First-principles data

At the r2SCAN meta-GGA level, Hf2InSb3 (space group P-4m2) shows an electronic density of states at the Fermi level N(E_F) of 0.36 per eV per atom.